DFT results

compound, symmetry, method, result
AlPSe₄, P4̄2c, r2SCAN+rVV10, root-mean-square displacement of Al along one axis at 298 K 0.142 Å; root-mean-square displacement of P along one axis at 298 K 0.127 Å; root-mean-square displacement of Se along one axis at 298 K 0.151 Å
Ca₂MnZrO₆, P2₁/c, r2SCAN+U, root-mean-square displacement of Ca along one axis at 298 K 0.081 Å; root-mean-square displacement of Mn along one axis at 298 K 0.051 Å; root-mean-square displacement of Zr along one axis at 298 K 0.056 Å; root-mean-square displacement of O along one axis at 298 K 0.077 Å
Zr₆Pt₇Al₁₆, Fm3̄m, r2SCAN meta-GGA, root-mean-square displacement of Zr along one axis at 298 K 0.073 Å; root-mean-square displacement of Pt along one axis at 298 K 0.067 Å; root-mean-square displacement of Al along one axis at 298 K 0.072 Å
Cd₃BeS₄, P4̄3m, r2SCAN meta-GGA, root-mean-square displacement of Cd along one axis at 298 K 0.119 Å; root-mean-square displacement of Be along one axis at 298 K 0.109 Å; root-mean-square displacement of S along one axis at 298 K 0.102 Å